First-principles data

Q: What does r²SCAN with HSE06 band edges give for Zr on Y's site in rock-salt YN (Fm-3m) (in the growth that favours it most) (remark: further charges may be stable; Its formation energy is below zero at every Fermi level, so either the crystal takes up this defect in bulk, or a competing phase that would limit it isn't listed)?
A: The E_f(q = +1, EF = E_VBM) is -1.44 eV and the E_f(q = 0, EF = E_VBM) is -0.34 eV.

Q: What does r²SCAN with spin–orbit coupling give for tetragonal K4Nb8SiO18(PO4)4 (P-4m2)?
A: The r2SCAN+SOC band gap is 2.53 eV.

Task: estimate the r²SCAN result for monoclinic Nb3TeS (P21/m).
Answer: unscreened free-carrier plasma energy ħω_p 2.45 eV, smallest principal Drude plasma energy ħω_p 1.76 eV, first (lowest) plasmon energy 20.39 eV, αs (opaque sample) 48 %, VLT (10 nm film) 22 % and hyperbolic window width 0.00 eV

Q: What does r²SCAN give for monoclinic MgAg4Ga3 (C2/m)?
A: The interband ε2 at 3 eV is 6.4 and the interband ε2 at 5 eV is 3.4.

Q: What does the study of a defect (r²SCAN, against HSE06's band edges, with one trapped carrier's self-interaction removed) give for a sodium-on-strontium substitution (Na(Sr)) in orthorhombic SrO3 (Aea2)?
A: The mid-gap defect formation energy in the most favourable chemical-potential limit is -0.81 eV.

Task: estimate the r²SCAN result for rhombohedral silver nitrate (R-3c).
Answer: principal EFG component Vzz at the O site 21.6 ×10²¹ V/m², O quadrupolar asymmetry parameter ηQ 0.82, O NQCC (absolute value) 13.4 MHz and frequency of the uppermost O NQR line 3.64 MHz

Task: estimate the r²SCAN result for the (110) triclinic CuB2S4O16 surface (P-1) (outermost layer O, subsurface O, SO (out of SO2), O (out of SO2), O, B, S and 2 O, from the bulk band edges).
Answer: surface electron affinity 7.61 eV

Q: What does GW (G0W0 from r²SCAN) give for rhombohedral HgMg4Se2Te3 (R3m) (uniaxial [11-20] strain of +1.6%)?
A: The calculated VBM–CBM gap is 1.77 eV.

Task: estimate the r²SCAN result for Ag3Cu3V2Te8 (R3m).
Answer: compression modulus 26 GPa

Task: estimate the r²SCAN+SOC result for the (11-20) surface of Zr2S (P-3m1) (7.0 Å film).
Answer: N(E) within ~0.2 eV of EF 0.910 states/eV per atom

Q: What does r²SCAN give for YSn2 (Cmmm)?
A: The hyperbolic window width is 0.00 eV and the average interband ε₂ between 800 and 2500 nm is 43.

Q: What does r²SCAN give for α-potassium gadolinium tungstate?
A: The average K Bader charge is 0.88 e, the average Gd Bader charge is 2.26 e, the average W Bader charge is 3.10 e and the average O Bader charge is -1.17 e.

Q: What does r²SCAN with spin–orbit coupling give for holes in ThO2 (Fm-3m)?
A: The maximum S²σ/τ at 300 K is 61 ×10¹⁰ W/(m K² s), the maximum S²σ/τ at 600 K is 110 ×10¹⁰ W/(m K² s) and the maximum S²σ/τ at 900 K is 130 ×10¹⁰ W/(m K² s).

Task: estimate the GGA-PBEsol result for a neutral native platinum interstitial (Pt(i)) in tetragonal Mg2Pt6B (P4/mmm) (36-atom supercell, elemental reference states).
Answer: formation energy 2.42 eV

Task: estimate the r²SCAN result for Pt2GaSi (P21/m).
Answer: stiffness coefficient c46 0.7 GPa

Task: estimate the HSE result for rhombohedral Ba4Mn3ZrO12 (R-3m).
Answer: calculated VBM–CBM gap 3.90 eV

Q: What does r²SCAN+U give for triclinic BaAg23ZnNi7F48 (P-1)?
A: The compression modulus is 73 GPa.

Task: estimate the r²SCAN result for cubic NbMn4Rh (F-43m).
Answer: reflectivity at 450 nm 56 %, reflectivity at 550 nm 58 %, reflectivity at 633 nm 61 % and reflectivity at 650 nm 61 %

Q: What does PET-OMAD-S (machine-learned potential) give for tetragonal Ga4PAs2Sb (P-42m)?
A: The formation energy from the elements is -0.26 eV/atom.

Task: estimate the r²SCAN+rVV10 result for trigonal MgCl2 (0001) on orthorhombic Zn2SnO4 (101) [spinel (111)].
Answer: work of interfacial separation 0.418 J m-2, shortest interatomic distance across the interface 2.28 Å and interfacial dipole -0.742 eV

Task: estimate the HSE result for tetragonal CaZn2MnF8 (I-4).
Answer: calculated minimum direct band gap 5.40 eV

Q: What does r²SCAN give for rhombohedral ordered PdSb1.75P0.25 (R3)?
A: The volume per atom is 22.3 A^3/atom.

Q: What does r²SCAN with HSE06 band edges give for Dy on Cu's site in CuNb3O8 (P21/c) (remark: further charges may be stable)?
A: The number of unpaired spins in the +2 charge state (4f electrons not counted) is 0.00 and the number of unpaired spins in the +1 charge state (4f electrons not counted) is 1.

Task: estimate the DD-RSH-CAM result for an interstitial hydrogen atom (H(i)) in tetragonal barium titanate (P4mm) (remark: By its imaginary polar vibration the perfect crystal would distort at 0 K, and these numbers are for the undistorted form).
Answer: no-phonon line energy for hole trapping by the defect in charge state 0 3.44 eV, Franck-Condon shift dFC for capture of a hole by a center of charge 0 0.97 eV and free-to-bound emission linewidth at 300 K (hole capture in charge state 0) 0.71 eV